Crystal & Space group & Theory & Result \\
\hline
CsCuPdF5 & #74 & r²SCAN+U & conventional cell volume 530.2 Å³; number of atoms in the cell 32 \\
Rb2TiF5 & Immm & r²SCAN+D3(BJ)-ATM & cell volume 295.8 Å³; number of atoms in the cell 16; volume per atom 18.48 Å³ \\
Pb2CdSnS4 & #166 & PBEsol & conventional cell volume (hexagonal axes, Z = 3) 566.9 Å³ \\
VOF3 & P21/c & r²SCAN+rVV10 & unit cell volume 254.8 Å³; number of atoms in the cell 20 \\
Ba2Sc2O5 & #55 & r²SCAN+rVV10 & cell volume 278.3 Å³; number of atoms in the cell 18 \\
Ta3Au & #65 & HSEsol & unit cell volume 138.5 Å³; number of atoms in the cell 8 \\
Ga(SH)S & Pca21 & r²SCAN+rVV10 & unit cell volume 298.7 Å³; number of formula units Z 4 \\
Ba2AmB6O12 & #148 & r2SCAN & unit cell volume (hexagonal axes, Z = 3) 840.4 Å³ \\
Sr2SiS4 & #11 & r²SCAN+rVV10 & cell volume 338.0 Å³; number of atoms in the cell 14 \\
InTe2 & #12 & r²SCAN+rVV10 & cell volume V (Z = 4) 390.8 Å³ \\
W2Se3S & Cm & r²SCAN+rVV10 & volume of the conventional unit cell 241.0 Å³; number of formula units Z 2; volume per atom 20.08 Å³ \\
Y3Si6N11 & #100 & MACE-MPA-0+D3(BJ) (machine-learned potential) & volume of the unit cell 470.7 Å³; number of formula units Z 2; volume per atom 11.77 Å³ \\
Li2PdSb & #216 & SevenNet-0 (machine-learned potential) & unit cell volume (16 atoms) 262.7 Å³ \\
Mg3CdZn2O6 & #156 & r2SCAN & unit cell volume (12 atoms) 150.4 Å³; volume per atom 12.53 Å³ \\
As4O5 & #11 & HSE06+D3(BJ) & unit cell volume (Z = 2) 313.7 Å³; volume per atom 17.43 Å³ \\
BaSr2Hf3O9 & #123 & r2SCAN & cell volume 210.5 Å³; number of formula units Z 1 \\
HfOsB & #62 & PBE & volume of the unit cell 161.6 Å³; number of atoms in the cell 12; volume per atom 13.47 Å³ \\
Ag2BiGaS4 & #82 & MACE-MPA-0 (machine-learned potential) & unit cell volume (16 atoms) 408.9 Å³ \\
Nb4Ta2C3 & C2/m & PBE & volume of the conventional unit cell 253.9 Å³; number of atoms in the cell 18 \\
zincblende GaAs & - & SCAN & unit-cell volume 181.3 Å³; number of formula units Z 4 \\
Y2Cu2Ga & #71 & r2SCAN & volume of the unit cell 195.5 Å³; number of atoms in the cell 10 \\
Cu29Be3Ge4 & #8 & r2SCAN & conventional cell volume 835.9 Å³; number of formula units Z 2 \\
Ni3VS4 & C2/m & r2SCAN & volume of the conventional unit cell (Z = 2) 231.8 Å³; volume per atom 14.49 Å³ \\
K2GeSnBi2 & P3m1 & HSE06 & unit cell volume 219.7 Å³; number of formula units Z 1; volume per atom 36.62 Å³ \\